Within vdW-DF-cx, the (101) surface of La2SbO2 (space group I4/mmm) (11.5 Å film) (remark: doubtful: it includes the strain energy of another functional's geometry) is found to have an E_surf of 1.0 J m⁻².

triclinic C14H12Cl2F3NO5 (space group P1) was studied in r²SCAN+rVV10, where its volume per atom equals 10 A^3/atom.

orthorhombic LaRu2PN (space group Cmcm) was studied in r²SCAN, where its avg. Bader vol. (La) equals 18.6 Å^3, its avg. Bader vol. (Ru) equals 15.5 Å^3, its avg. Bader vol. (P) equals 15.2 Å^3 and its avg. Bader vol. (N) equals 11.2 Å^3.

cubic Au2HfAl (space group Fm-3m) was studied in HSE, where its volume per atom equals 18 A^3/atom.

Within r²SCAN+rVV10, SrCaCuAl (space group R3m) is found to have a K of 22.4 GPa.

Electrons in Ag2Mo3Te3O16 (space group C2) was studied in r²SCAN+SOC, where its Seebeck coefficient at 900 K and a carrier concentration of 1e+18 cm⁻³ equals -751 μV/K, its Seebeck coefficient at 900 K and a carrier concentration of 1e+19 cm⁻³ equals -552 μV/K, its Seebeck coefficient at 900 K and a carrier concentration of 1e+20 cm⁻³ equals -355 μV/K and its Seebeck coefficient at 900 K and a carrier concentration of 1e+21 cm⁻³ equals -165 μV/K.

Holes in the valence band of tetragonal K2ScSi4O10F (space group I4/m) was studied in r²SCAN+SOC, where its Seebeck coefficient at 300 K and a carrier concentration of 1e+18 cm⁻³ equals 684 μV/K, its Seebeck coefficient at 300 K and a carrier concentration of 1e+19 cm⁻³ equals 486 μV/K, its Seebeck coefficient at 300 K and a carrier concentration of 1e+20 cm⁻³ equals 288 μV/K and its Seebeck coefficient at 300 K and a carrier concentration of 1e+21 cm⁻³ equals 99 μV/K.

Dilute substitutional boron on the silicon site in TiNiSi-type MnCoSi was studied in r²SCAN (remark: with a chemical potential of -0.52 eV for the replaced atom), where its heat of solution with respect to the pure elemental solute equals 0.31 eV.

Within r²SCAN, hexagonal Y2CBi (space group P63/mmc) is found to have a mean atoms-in-molecules (AIM) charge on Y of 1.71 e, a mean atoms-in-molecules (AIM) charge on C of -2.35 e and a mean atoms-in-molecules (AIM) charge on Bi of -1.07 e.

The tin vacancy in monoclinic SnSiSe3 (space group P21/c) was studied in r²SCAN+rVV10 with HSE06 band edges (remark: further charges may be stable), where its number of unpaired spins in charge state 0 equals 0.00, its number of unpaired spins in charge state -1 equals 1 and its number of unpaired spins in charge state -2 equals 0.00.

I4/mmm TaNi2(112) on Pnma GeS(100) was studied in r²SCAN+rVV10 (remark: this method failed a lab check: work of separation), where its work of separation W_sep equals 2.50 J m⁻².

trigonal BiTiSbO6 (space group P-31c) (T/K = 600) was studied in r²SCAN, where its constant-volume heat capacity equals 2.94 MJ/(m³ K).

Within r²SCAN, monoclinic Sc2FeCoGa4 (space group Pm) is found to have a DOS at the Fermi level of 0.43 per eV per atom.

Within r²SCAN, Ba2TcO4 (space group I4/mmm) is found to have a Ba-site V_zz of -1.36 ×10²¹ V/m², an EFG asymmetry parameter η at the Ba site of 0.03, an absolute value of the nuclear quadrupole coupling constant of barium of 7.76 MHz, a highest Ba NQR frequency of 3.88 MHz, a Tc-site V_zz of -5.08 ×10²¹ V/m² and an EFG asymmetry parameter η at the Tc site of 0.00.

The Ni 2p3/2 core level of wolframite-type nickel molybdate was studied in HSE, where its core-electron binding energy (CEBE) measured from the VB top equals 851.23 eV.

HgCd3Te4 (space group Pmm2) was studied in r²SCAN-L (remark: doubtful: it includes the strain energy of another functional's geometry), where its enthalpy of formation equals -0.4 eV atom⁻¹.

Within r²SCAN+U, orthorhombic Ba4AgCuO6 (space group Cmcm) is found to have an E above hull of 0.0 meV atom⁻¹ and a ρ_calc of 6.40 g/cc.

Within r²SCAN+rVV10 with HSE06 band edges, Pt3Sn(111) on Sr-ended SrSnO3(010) (orthorhombic perovskite structure) is found to have an E_c − E_F at the interface of 0.958 eV.

Within r²SCAN, Ca2NiPd4As3 (space group P-4m2) is found to have a shortest Pd–As distance of 2.42 Å, a shortest Ni–Pd distance of 2.47 Å and a shortest Ca–As distance of 3.24 Å.

Within r²SCAN, TaNbInC (space group P-6m2) is found to have an average interband ε₂ between 800 and 2500 nm of 26.

Within r²SCAN, hexagonal iron monostannide is found to have an enthalpy of formation of 0.1 eV atom⁻¹.

tetragonal CuCmOTe (space group P4/nmm) was studied in r²SCAN, where its Cu-site V_zz equals -0.58 ×10²¹ V/m², its EFG asymmetry parameter η at the Cu site equals 0.00, its absolute value of the nuclear quadrupole coupling constant of copper equals 3.08 MHz, its highest Cu NQR frequency equals 1.54 MHz, its O-site V_zz equals 0.064 ×10²¹ V/m² and its EFG asymmetry parameter η at the O site equals 0.00.

monoclinic W2OF8 (space group C2/m) ((001) plane strained biaxially by +2.4%) was studied in rVV10, where its wavenumber of the lowest-lying optical phonon at the Brillouin zone centre (negative if imaginary) equals 26.98 cm⁻¹.

A native bromine interstitial in tetragonal copper(I) tetrabromoaluminate (space group P-42c) was studied in DD-RSH-CAM, where its transition level ε(0/-) measured from the VBM equals 3.51 eV and its transition level ε(0/-) measured down from the CBM equals 2.60 eV.